Simulation summary

TaSeBr (C2/m) by r2SCAN+rVV10 => N(E_F) 0.30 per eV per atom
Co3Pd (P6_3/mmc) by DFT (r2SCAN) => electric field gradient (EFG) V_zz at cobalt nuclei 1.15 ×10²¹ V/m², (V_xx − V_yy)/V_zz at the Co site 0.35, magnitude of e²qQ/h at the Co site 11.7 MHz, highest NQR transition frequency for Co 2.47 MHz
Lu2PtAl3 (R-3m) by BEEF-vdW => lowest zone-centre optic mode frequency (negative when imaginary) 81.39 cm-1
ordered Sr0.5Ca0.5Te0.5Se0.5 (R3m), electrons as charge carriers by HSE06+SOC => largest ratio of power factor to scattering time at room temperature 10 ×10¹⁰ W/(m K² s), largest ratio of power factor to scattering time at 600 K 28 ×10¹⁰ W/(m K² s), largest ratio of power factor to scattering time at 900 K 50 ×10¹⁰ W/(m K² s)
Na2Ta4O11 (R-3c) by DFT (r2SCAN) => phonon free energy F_ph(50 K) 66 meV per atom, phonon free energy F_ph(100 K) 64 meV per atom, phonon free energy F_ph(200 K) 53 meV per atom, phonon free energy F_ph(298 K) 35 meV per atom, phonon free energy F_ph(600 K) -56 meV per atom, phonon free energy F_ph(1000 K) -232 meV per atom
TlAgPuBr6 (P-31c) by r2SCAN+rVV10 => saturation magnetization 0.15 T
Sc2Ni21B6 (Fm-3m) by DFT (r2SCAN) => plasma energy ħω_p 2.87 eV, root-mean-square Fermi velocity 2.61 ×10⁵ m/s, ρ_0 × λ 18.4 ×10⁻¹⁶ Ω m², spin polarization P of the electric current 24 %
AcHfIrO6 (P312) by DFT (r2SCAN) => energy above the convex hull 72 meV per atom, energy of cohesion 6.38 eV atom⁻¹, density 8.63 g/cm^3, SOC-corrected formation energy -2.607 eV atom⁻¹
CdGa18P18S (P1) by r2SCANh => net magnetic moment μ 0.00 Bohr magnetons per atom
wurtzite ZnSe (P63mc), Co on Zn's site by r2SCAN with HSE06 band edges => ε(0/-1) − E_v 2.18 eV, E_c − ε(0/-1) 0.27 eV
RhNiPt2Al4 (Imm2) by SOGGA => DOS within ~0.4 eV of E_F 0.428 states/eV per atom
Co2MnSe4 (C2/m), at 600 K by DFT (r2SCAN) => cubic-to-harmonic force ratio in percent at classical thermal displacements 27, percentage contribution of four-phonon processes to the scattering of heat-carrying phonons 11, off-diagonal contribution to lattice thermal conductivity in percent 10
Fm-3m Co2MnSn(111)/P-3m1 BaMg2P2(0001) junction by r2SCAN+rVV10 (remark: this method failed a lab check: work of separation) => work of separation per unit area 3.14 J m⁻²
Au(O2)Cl (C2/c) by r2SCAN+rVV10 shifted to the HSE06 gap => refractive index in the long-wavelength limit 2.55, high-frequency dielectric constant 6.51, 589 nm refractive index 2.97, birefringence Δn at long wavelengths 0.382, birefringence value (Δn) at λ = 589 nm 1.387, direct optical absorption onset E_onset at 1 μm⁻¹ 1.12 eV
HgGeSe (P2_1/m) by r2SCAN+rVV10 => high-frequency edge of the phonon DOS 212 cm-1
SnGe2Te3 (P-3m1) by hybrid DFT (HSE06) => calculated bandgap 0.30 eV
stannite Cu2HgGeTe4 (I-42m) by r2SCAN+rVV10 => density 6.71 g/cm^3, formation energy with respect to competing phases 1 meV per atom, energy of cohesion 3.01 eV atom⁻¹; vs observed: density = 6.783 g/cm³ (stannite, 300 K, X-ray)
LaRh2Sn2 (P4/nmm) by PBEsol+SOC => superconducting pairing gap 0.26 meV, relative spread of the superconducting gap 45 %, London penetration depth λ_L 66 nm, coherence length ξ 210 nm, renormalized Sommerfeld coefficient γ_0(1 + λ_ep) 13 mJ/(K² mol of formula units), spin-summed Fermi-level DOS 0.69 per eV per atom
CsFeCl3·2H2O (Pcca) by r2SCAN+U (remark: has imaginary modes; without LO-TO splitting) => top zone-centre optical mode 3554 cm-1
C10H34N4Li2O22P4 (P-1) by DFT-PBEsol (remark: doubtful) => effective mass of electrons 7.86 m_e
Hf2RhGa3 (Cm) by DFT (r2SCAN) => Ga 4p orbital occupancy per atom 2.3, centroid of the occupied Ga 4p PDOS (E_F = 0) -3.54 eV
SrAu3Sb2 (P-1) by hybrid DFT (HSE06) => calculated E_g (with SOC) 0.00 eV
ordered Sn0.75Ge0.25O2 (P-4m2), at 10 GPa by r2SCAN+D3(BJ)-ATM => lowest zone-centre optic mode frequency (negative when imaginary) 44.47 cm-1, mean electronic dielectric constant ε_∞ 3.638, orientationally averaged refractive index in the long-wavelength limit 1.907, optical birefringence (extraordinary minus ordinary) 0.019
Nd2MgIrO6 (P2_1/c) by DFT (r2SCAN) => volume per atom 12.1 Å³ per atom